Simulation summary

Q: What does DFT-r2SCAN give for K3AlAs2O6 (P-3m1)?
A: The density is 3.63 g/cm³, the energy above competing phases is 94 meV/atom and the cohesive energy is 4.38 eV/atom.

Task: estimate the PBE+D3 result for SbBr2Cl (Cc).
Answer: density 4.00 g/cm³

Task: estimate the r2SCAN+rVV10 result for spinel Y2CdSe4 (Fd-3m).
Answer: density 5.05 g/cm³, energy above competing phases 3 meV/atom and cohesive energy 4.74 eV/atom

Task: estimate the DFT-r2SCAN result for AlZn2 (P-3m1, #164).
Answer: density 5.85 g/cm³, energy above competing phases 23 meV/atom, cohesive energy 2.16 eV/atom and states at Fermi level 0.24 per eV per atom

Task: estimate the DFT-PBE result for RuHf6Te2 (P-62m, #189).
Answer: density 12.42 g/cm³, cohesive energy 6.01 eV/atom and states at Fermi level 0.56 per eV per atom

Task: estimate the r2SCAN+D3 result for Ca2(OH)4·3H2O (C2, #5).
Answer: density 1.97 g/cm³ and energy above competing phases 13 meV/atom

Q: What does r2SCAN+U give for CeAl2PuO6 (I-42m)?
A: The density is 8.32 g/cm³ and the energy above competing phases is 3 meV/atom.

Task: estimate the DFT-r2SCAN result for PaLa2PO4 (R-3m, #166).
Answer: density 7.23 g/cm³ and cohesive energy 7.01 eV/atom

Task: estimate the DFT-r2SCAN result for Ba3BiN (P63/mmc).
Answer: density 6.13 g/cm³, energy above competing phases -148 meV/atom and cohesive energy 3.68 eV/atom

Task: estimate the DFT-r2SCAN result for KLi2BO3 (Pnma).
Answer: density 2.28 g/cm³, energy above competing phases -4 meV/atom and cohesive energy 5.00 eV/atom
Experimentally, KLi2BO3 (Pnma) has a density of 2.2 g/cm³ (single crystal, directly measured density).

Task: estimate the DFT-r2SCAN result for RbCsI2 (P4/mmm, #123).
Answer: density 4.24 g/cm³, energy above competing phases 16 meV/atom and cohesive energy 2.72 eV/atom

Q: What does DFT-PBEsol give for β-Cu2P2O7?
A: The density is 4.08 g/cm³.
In experiments on Cu2P2O7 (C2/c), the density is 4.15 g/cm³.